DFT-LDA run on Ga4SSeTe2 (space group R3m, rhombohedral) finished: conventional cell volume (hexagonal axes) = 605.3 Å³, number of atoms in the cell = 24, volume per atom = 25.22 Å³
AFQMC run on perovskite F3KZn (space group Pm-3m, cubic) finished: unit-cell volume = 66.60 Å³, number of formula units Z = 1
PET-MAD-S 1.6 (machine-learned potential) run on Li2NbO6Ta (space group R3, rhombohedral) finished: volume of the unit cell (hexagonal axes) = 315.2 Å³, number of atoms in the cell = 30
DFT (PBE) run on YbTe (space group Fm-3m) finished: unit-cell volume (Z = 4) = 250.2 Å³, volume per atom = 31.27 Å³
MACE-MPA-0 (machine-learned potential) run on BiLaOPt (space group P4/nmm, tetragonal) (remark: doubtful: it relaxed to a cell whose proportions differ from the given one's by over 8%) finished: unit cell volume (Z = 2) = 174.7 Å³
r2SCAN meta-GGA run on AlGa2La5 (space group I4/mcm, tetragonal) finished: unit-cell volume (32 atoms) = 976.6 Å³
r2SCAN+rVV10 run on cubic Br6K2Sn finished: volume of the conventional unit cell = 1156 Å³, number of formula units Z = 4
r2SCAN+D3(BJ)-ATM run on Ag2Cd2Cs2SeTe3 (space group C2, monoclinic) finished: cell volume V = 647.3 Å³, number of atoms in the cell = 20
N12 run on CrRb3S4 (space group I-43m, cubic) finished: volume of the conventional unit cell = 493.4 Å³, number of atoms in the cell = 16
PET-OMat-S (machine-learned potential) run on Ge2Si6TaTi2Zr (space group C2, monoclinic) finished: unit cell volume = 370.2 Å³, number of formula units Z = 2
DFT (PBEsol) run on In6Ga4Al2As9N3 (space group P3m1) finished: conventional cell volume = 532.2 Å³, number of atoms in the cell = 24
SevenNet-l3i5 (machine-learned potential) run on rock-salt InSb finished: unit-cell volume (Z = 4) = 231.9 Å³, volume per atom = 28.98 Å³